{"compound": "UNaKBr₆", "space_group": "P3̄1c, no. 163", "method": "r²SCAN+U", "average volume of potassium atoms by Bader partitioning [Å3]": 23.2, "average volume of sodium atoms by Bader partitioning [Å3]": 9.8, "average volume of uranium atoms by Bader partitioning [Å3]": 20.3, "average volume of bromine atoms by Bader partitioning [Å3]": 45.0}
{"compound": "Ga₃Sr₂", "space_group": "Fdd2, no. 43", "method": "DFT (r2SCAN)", "average volume of strontium atoms by Bader partitioning [Å3]": 21.1, "average volume of gallium atoms by Bader partitioning [Å3]": 29.6}
{"compound": "YPt8Sb2", "space_group": "C2/m", "method": "DFT (r2SCAN)", "average volume of yttrium atoms by Bader partitioning [Å3]": 15.1, "average volume of platinum atoms by Bader partitioning [Å3]": 19.2, "average volume of antimony atoms by Bader partitioning [Å3]": 16.5}
{"compound": "Ba2Ni2Cu", "space_group": "Immm", "method": "DFT (r2SCAN)", "average volume of barium atoms by Bader partitioning [Å3]": 27.4, "average volume of nickel atoms by Bader partitioning [Å3]": 21.1, "average volume of copper atoms by Bader partitioning [Å3]": 20.7}
{"compound": "Ru2GaAl", "space_group": "P4/mmm", "method": "DFT (r2SCAN)", "average volume of ruthenium atoms by Bader partitioning [Å3]": 18.8, "average volume of gallium atoms by Bader partitioning [Å3]": 10.9, "average volume of aluminum atoms by Bader partitioning [Å3]": 5.0}
{"compound": "ordered TaGa₁.₅Al₁.₅", "space_group": "P4̄m2, no. 115", "method": "DFT (r2SCAN)", "average volume of tantalum atoms by Bader partitioning [Å3]": 19.2, "average volume of gallium atoms by Bader partitioning [Å3]": 17.1, "average volume of aluminum atoms by Bader partitioning [Å3]": 11.7}
{"compound": "NiNb2O6", "space_group": "P1", "method": "r²SCAN+U", "average volume of nickel atoms by Bader partitioning [Å3]": 8.9, "average volume of niobium atoms by Bader partitioning [Å3]": 9.1, "average volume of oxygen atoms by Bader partitioning [Å3]": 12.5}
{"compound": "Ru₄Y₂Ge₃P", "space_group": "P4mm, no. 99", "method": "DFT (r2SCAN)", "average volume of yttrium atoms by Bader partitioning [Å3]": 15.2, "average volume of ruthenium atoms by Bader partitioning [Å3]": 18.4, "average volume of germanium atoms by Bader partitioning [Å3]": 16.7, "average volume of phosphorus atoms by Bader partitioning [Å3]": 16.4}
{"compound": "lanthanum(III) telluride", "space_group": "I4̄2d, no. 122", "method": "r²SCAN+rVV10", "average volume of lanthanum atoms by Bader partitioning [Å3]": 23.0, "average volume of tellurium atoms by Bader partitioning [Å3]": 40.7}
{"compound": "CoSn6Sb", "space_group": "C2/m", "method": "DFT (r2SCAN)", "average volume of cobalt atoms by Bader partitioning [Å3]": 15.6, "average volume of tin atoms by Bader partitioning [Å3]": 28.5, "average volume of antimony atoms by Bader partitioning [Å3]": 34.3}
{"compound": "K2CmCl5", "space_group": "Pnma", "method": "r²SCAN+rVV10", "average volume of potassium atoms by Bader partitioning [Å3]": 20.0, "mean Bader volume per curium atom [Å3]": 18.9, "average volume of chlorine atoms by Bader partitioning [Å3]": 30.7}
{"compound": "Ga₁₀FeLa₂", "space_group": "I4/mmm, no. 139", "method": "DFT (r2SCAN)", "average volume of lanthanum atoms by Bader partitioning [Å3]": 23.1, "average volume of iron atoms by Bader partitioning [Å3]": 14.4, "average volume of gallium atoms by Bader partitioning [Å3]": 19.0}
{"compound": "NbTiFeO₆", "space_group": "P4₂nm, no. 102", "method": "r²SCAN+U", "average volume of iron atoms by Bader partitioning [Å3]": 7.6, "average volume of titanium atoms by Bader partitioning [Å3]": 6.8, "average volume of niobium atoms by Bader partitioning [Å3]": 8.9, "average volume of oxygen atoms by Bader partitioning [Å3]": 12.5}
{"compound": "Zr3Ti2Co3", "space_group": "Cmcm", "method": "DFT (r2SCAN)", "average volume of zirconium atoms by Bader partitioning [Å3]": 16.3, "average volume of titanium atoms by Bader partitioning [Å3]": 11.8, "average volume of cobalt atoms by Bader partitioning [Å3]": 20.0}
{"compound": "PtRhMg₂", "space_group": "Fm3̄m, no. 225", "method": "DFT (r2SCAN)", "average volume of magnesium atoms by Bader partitioning [Å3]": 5.0, "average volume of rhodium atoms by Bader partitioning [Å3]": 22.8, "average volume of platinum atoms by Bader partitioning [Å3]": 27.0}
{"compound": "C₁₂H₂₅NO₁₃", "space_group": "P1, no. 1", "method": "r²SCAN+rVV10", "average volume of carbon atoms by Bader partitioning [Å3]": 5.9, "average volume of hydrogen atoms by Bader partitioning [Å3]": 3.9, "average volume of oxygen atoms by Bader partitioning [Å3]": 15.4, "average volume of nitrogen atoms by Bader partitioning [Å3]": 17.5}